Calculated properties

compound	space group	method	result
Sc3C2	R-3c	PET-OMAD-S (machine-learned potential)	conventional cell volume (hexagonal axes) 446.9 Å³; number of atoms in the cell 30
ZnCdSn2Sb4	I-4	sX-LDA	cell volume V 511.5 Å³; number of formula units Z 2
PbSnSeS	#123	DFT-PBE	conventional cell volume 109.6 Å³; number of atoms in the cell 4
Cs₂TeO₃	#150	DFT-r2SCAN	volume of the conventional unit cell 319.7 Å³; number of atoms in the cell 12